Computed values

| crystal | space group | method | result |
|---|---|---|---|
| tetragonal NbFeRh$_{6}$ | P4/mmm | r2SCAN | resistivity–mean free path product along the worst axis 10.2 ×10⁻¹⁶ Ω m²; degree of transport spin polarisation -4 % |
| BaSi3 | P63/mmc | r2SCAN | resistivity–mean free path product along the worst axis 39.3 ×10⁻¹⁶ Ω m² |
| TaCoGa | P-62m | r2SCAN | resistivity–mean free path product along the worst axis 257 ×10⁻¹⁶ Ω m²; degree of transport spin polarisation 90 % |
| rhombohedral Ti$_{2}$InC | R$\bar{3}$m | r2SCAN | resistivity–mean free path product along the worst axis 57.5 ×10⁻¹⁶ Ω m² |
| orthorhombic Ti$_{11}$Ni$_{4}$Zn$_{9}$ | Cmmm | r2SCAN | resistivity–mean free path product along the worst axis 54.9 ×10⁻¹⁶ Ω m²; degree of transport spin polarisation -8 % |
| orthorhombic SrCu$_{2}$In$_{5}$ | Immm | r2SCAN | resistivity–mean free path product along the worst axis 22.9 ×10⁻¹⁶ Ω m² |
| triclinic AcSi$_{7}$P$_{10}$ | P1 | r2SCAN | resistivity–mean free path product along the worst axis 51.3 ×10⁻¹⁶ Ω m² |
| 1T-SiTe$_{2}$ | P$\bar{3}$m1 | r2SCAN+rVV10 | resistivity–mean free path product along the worst axis 92.2 ×10⁻¹⁶ Ω m² |
| monoclinic Ca$_{3}$Ni$_{4}$Sn$_{2}$ | C2/m | r2SCAN | resistivity–mean free path product along the worst axis 48.6 ×10⁻¹⁶ Ω m² |
| hexagonal UNiZn | P$\bar{6}$2m | r2SCAN | resistivity–mean free path product along the worst axis 35.3 ×10⁻¹⁶ Ω m² |
| rhombohedral YPtAl$_{4}$Ge$_{2}$ | R$\bar{3}$m | r2SCAN | resistivity–mean free path product along the worst axis 71.9 ×10⁻¹⁶ Ω m² |
| rhombohedral Y$_{8}$Ga$_{3}$Te$_{4}$S | R$\bar{3}$m | r2SCAN+rVV10 | resistivity–mean free path product along the worst axis 64.6 ×10⁻¹⁶ Ω m² |
| tetragonal Ta$_{2}$VRh | P4/mmm | r2SCAN | resistivity–mean free path product along the worst axis 16.0 ×10⁻¹⁶ Ω m²; degree of transport spin polarisation -13 % |
| La2Au4AlSi3 | P-4m2 | r2SCAN | resistivity–mean free path product along the worst axis 29.3 ×10⁻¹⁶ Ω m² |
| trigonal Cs$_{3}$Ag$_{2}$LaF$_{9}$ | P$\bar{3}$m1 | r2SCAN | resistivity–mean free path product along the worst axis 301 ×10⁻¹⁶ Ω m²; degree of transport spin polarisation -100 % |
| orthorhombic Th$_{3}$AuC | Cmcm | r2SCAN | resistivity–mean free path product along the worst axis 21.7 ×10⁻¹⁶ Ω m² |